Within r2SCAN, RuAl14 in P4_2/mnm, No. 136 is found to have a plasma energy ħω_p of 4.38 eV, a Fermi velocity v_F (rms) of 5.23 ×10⁵ m/s, a product of resistivity and mean free path of 15.0 ×10⁻¹⁶ Ω m², a minimum plasma energy ħω_p of 4.27 eV, an ω_p,max of 4.43 eV and an electrical resistivity times electron mean free path (ρ·λ) for transport along the best axis of 14.6 ×10⁻¹⁶ Ω m².